compound  symmetry  method  remark  result
Cs2Ru2O9  R-3m  r2SCAN meta-GGA  -  cell volume V (hexagonal axes, Z = 3) 791.7 Å³
Nb4TaC4  I4/m  MACE-MPA-0 (machine-learned potential)  -  volume of the conventional unit cell 223.7 Å³; number of formula units Z 2; volume per atom 12.43 Å³
Zn4Cr3Sb(P2O7)4  P1  r²SCAN+U  -  cell volume (Z = 1) 504.2 Å³
LiC4  R-3m  r²SCAN+rVV10  -  volume of the conventional unit cell (hexagonal axes) 110.1 Å³; number of atoms in the cell 15
Cs2HfCl4Br2  C2/m  HSE06 hybrid DFT  -  volume of the conventional unit cell (Z = 2) 632.3 Å³
FeRu  Pm-3m  PET-OMat-S (machine-learned potential)  -  conventional cell volume 25.92 Å³; number of formula units Z 1; volume per atom 12.96 Å³
CrO2  R-3m  r²SCAN+U  -  unit cell volume (hexagonal axes) 98.55 Å³; number of atoms in the cell 9
Y2GaN3  R3  DFT (PBEsol)  -  volume of the conventional unit cell (hexagonal axes) 547.0 Å³; number of atoms in the cell 36
thortveitite-type Mg2As2O7  -  DFT (PBEsol)  -  unit cell volume (22 atoms) 261.4 Å³
1T-PtS2  P-3m1  GFN1-xTB (tight binding)  doubtful: it relaxed to a cell whose proportions differ from the given one's by over 8%  unit cell volume 48.35 Å³; number of atoms in the cell 3; volume per atom 16.12 Å³
chalcopyrite MgSiAs2  -  DFT-LDA  -  unit cell volume 364.9 Å³; number of atoms in the cell 16
BeZnTeSe  Cc  DFT-LDA  -  unit-cell volume (Z = 4) 343.1 Å³
Heusler NdAg2In  -  r2SCAN meta-GGA  -  cell volume V (16 atoms) 355.8 Å³; volume per atom 22.24 Å³
K2TaWO6  I4/mmm  r2SCAN meta-GGA  -  volume of the conventional unit cell (40 atoms) 495.6 Å³; volume per atom 12.39 Å³
NbS2Br2  C2/m  HSE06+D3  -  volume of the conventional unit cell (20 atoms) 494.0 Å³
CaSnV2O8  C2/m  r2SCAN meta-GGA  -  unit-cell volume 339.1 Å³; number of formula units Z 2
TiMoS2Se2  P3m1  rev-vdW-DF2  -  conventional cell volume 115.8 Å³; number of atoms in the cell 6
SrPtPb6  P4/mmm  r2SCAN meta-GGA  -  unit-cell volume 254.6 Å³; number of formula units Z 1; volume per atom 31.83 Å³
ordered Mg0.25Zn0.75Se  R3m  SevenNet-0 (machine-learned potential)  -  cell volume (hexagonal axes, 24 atoms) 586.8 Å³
CdAu2GeTe4  I-42m  r2SCAN meta-GGA  -  conventional cell volume 506.1 Å³; number of atoms in the cell 16
Li2HfSe3  C2/m  r2SCAN meta-GGA  -  unit cell volume 492.5 Å³; number of atoms in the cell 24
AgSnTlS3  Cmcm  PET-OMAD-S (machine-learned potential)  -  unit cell volume 544.9 Å³; number of formula units Z 4
BN  Fm-3m  DFT-LDA  -  unit cell volume 41.61 Å³; number of formula units Z 4; volume per atom 5.201 Å³
ZnFeCo2  P4/mmm  DFT (PBEsol)  -  unit cell volume 44.42 Å³; number of atoms in the cell 4
RbNa2CrO4  I-42m  r²SCAN+U  -  unit cell volume (16 atoms) 248.3 Å³; volume per atom 15.52 Å³
Cu7Al  R-3m  DFT (PBEsol)  -  unit cell volume (hexagonal axes) 282.7 Å³; number of atoms in the cell 24
Zr2VZnN  P4/mmm  r2SCAN meta-GGA  -  cell volume 78.55 Å³; number of atoms in the cell 5
RuCoIrSi6  Imm2  DFT (PBE)  -  volume of the unit cell 257.3 Å³; number of formula units Z 2
ordered Si1.5Ge1.5N4  Pm  DFT (PBE)  -  volume of the unit cell (14 atoms) 162.9 Å³
MgGe5  P-62m  DFT (PBEsol)  -  volume of the conventional unit cell (6 atoms) 110.5 Å³; volume per atom 18.41 Å³
NaMgSbCl6  P-31c  r²SCAN+rVV10  -  cell volume (Z = 2) 452.7 Å³
TaNi8Rh6  P-1  r2SCAN meta-GGA  -  unit-cell volume (Z = 1) 186.8 Å³